{"compound": "Na2O2·8H2O", "space_group": "C2/c", "method": "r²SCAN+rVV10", "theoretical minimum direct band gap [eV]": 4.33}
{"compound": "C15H12S4", "space_group": "P2_12_12", "method": "DFT-HSE06", "theoretical minimum direct band gap [eV]": 2.69, "theoretical band gap in the presence of spin-orbit coupling [eV]": 2.57}
{"compound": "C7H8Cl2Pt", "space_group": "C2/c", "method": "r²SCAN+rVV10", "theoretical minimum direct band gap [eV]": 3.34, "theoretical band gap in the presence of spin-orbit coupling [eV]": 3.19}
{"compound": "CsNaSrCl4", "space_group": "P2_1/m", "method": "DFT-HSE06", "theoretical minimum direct band gap [eV]": 6.12, "theoretical band gap in the presence of spin-orbit coupling [eV]": 6.11}
{"compound": "CaHg4F10", "space_group": "I4/m", "method": "DFT-r2SCAN", "theoretical minimum direct band gap [eV]": 2.14, "theoretical band gap in the presence of spin-orbit coupling [eV]": 1.83}
{"compound": "LiGaO2", "space_group": "Cm", "method": "DFT-HSE06", "theoretical minimum direct band gap [eV]": 3.34, "volumetric mass density [g/cc]": 4.22, "ΔE vs. competing phases [meV per atom]": 24, "experimental value": "LiGaO2 (orthorhombic, Pna21): band gap = 5.6 eV; LiGaO2 (orthorhombic, class 2mm, Pna21): density = 4.19 g/cm³"}
{"compound": "ZnNiSnF6", "space_group": "P312", "method": "DFT-HSE06", "theoretical minimum direct band gap [eV]": 4.83, "theoretical band gap in the presence of spin-orbit coupling [eV]": 4.74}
{"compound": "Na4Ag2BiP", "space_group": "Amm2", "method": "DFT-HSE06", "theoretical minimum direct band gap [eV]": 1.12, "theoretical band gap in the presence of spin-orbit coupling [eV]": 0.88, "theoretical minimum direct band gap with spin-orbit coupling [eV]": 0.93}
{"compound": "B3AsO6", "space_group": "R3", "method": "DFT-HSE06", "theoretical minimum direct band gap [eV]": 7.02}
{"compound": "Mg2TiO4", "space_group": "Cm", "method": "DFT-r2SCAN", "theoretical minimum direct band gap [eV]": 3.08}
{"compound": "CoFeAlS4", "space_group": "P4_122", "method": "DFT-HSE06", "theoretical minimum direct band gap [eV]": 2.16}
{"compound": "Rb2MgThTe4", "space_group": "P2/m", "method": "DFT-HSE06", "theoretical minimum direct band gap [eV]": 1.83, "theoretical band gap in the presence of spin-orbit coupling [eV]": 1.63, "theoretical minimum direct band gap with spin-orbit coupling [eV]": 1.63}